Crystal, Space group, Functional, Result
rhombohedral ScInN2 (scandium indium nitride), R-3m, GGA-PBE, unit cell volume (hexagonal axes) 147.0 Å³; number of atoms in the cell 12
tetragonal FrRb2NbTe4 (francium rubidium niobium telluride), I-42m, PET-MAD-S 1.6 (machine-learned potential), volume of the unit cell 734.7 Å³; number of formula units Z 2
TiCo, P4/mmm, GGA-PBEsol, conventional cell volume 25.28 Å³; number of formula units Z 1
monoclinic MoNbAs3 (molybdenum niobium arsenide), C2/m, GGA-PBEsol, volume of the unit cell 355.1 Å³; number of formula units Z 4
tetragonal CoAgAl intermetallic, I4mm, revPBE, unit cell volume (6 atoms) 86.02 Å³
K3Pb3Sn2SiH3, P31m, r2SCAN+rVV10, cell volume (12 atoms) 327.7 Å³; volume per atom 27.31 Å³
tetragonal La2Cu3GaSn4 intermetallic, P-4m2, r²SCAN, unit cell volume 221.0 Å³; number of atoms in the cell 10
orthorhombic calcium zirconate, Cmcm, r²SCAN, unit cell volume (40 atoms) 523.6 Å³
orthorhombic CsDyZnTe3 (cesium dysprosium zinc telluride), Cmcm, GGA-PBEsol, volume of the conventional unit cell (24 atoms) 836.9 Å³
monoclinic AlB2N3, Cm, rev-vdW-DF2, cell volume (24 atoms) 222.5 Å³; volume per atom 9.271 Å³
tetragonal PdAuAgIn intermetallic, I-4m2, HISS, unit cell volume (8 atoms) 139.3 Å³; volume per atom 17.41 Å³
tetragonal BaAl2HfO6 (barium aluminum hafnium oxide), P4/mmm, GGA-PBEsol, cell volume (10 atoms) 103.3 Å³